| crystal | symmetry | functional | result |
|---|---|---|---|
| intermetallic Rh2CuZn | P4/mmm | r2SCAN meta-GGA | Curie temperature 184 K; mean field temperature 230 K; Curie Weiss temperature 230 K; magnon bandwidth 376 meV |
| intermetallic TaVMoFe | F-43m | r2SCAN meta-GGA | Curie temperature 752 K; mean field temperature 919 K; Curie Weiss temperature -697 K; magnon bandwidth 827 meV |
| thallium lanthanum nickel oxide TlLa2NiO6 | P21/c | r2SCAN+U | Curie temperature 44 K; mean field temperature 55 K; Curie Weiss temperature 55 K; magnon bandwidth 45 meV; spin wave stiffness 157 meV Å²; exchange stiffness 0.47 pJ/m |
| vanadium telluride V2Te3 | P21/m | r2SCAN meta-GGA | Curie temperature 352 K; mean field temperature 697 K; Curie Weiss temperature 484 K; magnon bandwidth 295 meV |
| intermetallic Ba8MgIn2 | Immm | r2SCAN meta-GGA | Curie temperature 117 K; mean field temperature 147 K; Curie Weiss temperature -27 K |
| zirconium cobalt silicide Zr4Co3Si | Pm | r2SCAN meta-GGA | Curie temperature 153 K; mean field temperature 217 K; magnon bandwidth 179 meV |
| NaTl2V3F12 | R-3m | r2SCAN+U | Curie temperature 12 K; mean field temperature 30 K; Curie Weiss temperature 30 K; magnon bandwidth 12 meV |
| intermetallic V2Co3Rh3 | Pmmm | r2SCAN meta-GGA | Curie temperature 928 K; mean field temperature 1180 K; magnon bandwidth 773 meV |
| titanium vanadium nitride Ti7VN8 | Fm-3m | r2SCAN meta-GGA | Curie temperature 396 K; mean field temperature 495 K; Curie Weiss temperature 495 K; magnon bandwidth 286 meV |
| CrPO4·H2O | C2/c | r2SCAN+U | Curie temperature 15 K; mean field temperature 24 K; Curie Weiss temperature 24 K; magnon bandwidth 8.6 meV; spin wave stiffness 11 meV Å²; exchange stiffness 0.16 pJ/m |
| scandium gallium telluride Sc5Ga2Te | I4/mcm | r2SCAN meta-GGA | Curie temperature 297 K; mean field temperature 393 K; Curie Weiss temperature 391 K; magnon bandwidth 535 meV |
| calcium iridium fluoride CaIrF6 | R-3 | r2SCAN meta-GGA | Curie temperature 0.92 K; mean field temperature 1.2 K; Curie Weiss temperature 1.2 K; magnon bandwidth 1.3 meV; spin wave stiffness 2.9 meV Å²; exchange stiffness 0.01 pJ/m |